DFT results

Crystal  Symmetry  Functional  Isochoric heat capacity (50 K) [J/(mol K)]  Isochoric heat capacity (100 K) [J/(mol K)]  Isochoric heat capacity (200 K) [J/(mol K)]  Isochoric heat capacity (298 K) [J/(mol K)]  Isochoric heat capacity (600 K) [J/(mol K)]  Isochoric heat capacity (1000 K) [J/(mol K)]
Li6Pb2O7  P-1  DFT-r2SCAN  40  110  230  291  350  364
MgPdO₃  #161  DFT-r2SCAN  5.5  25.0  66.0  90.0  114.0  120.5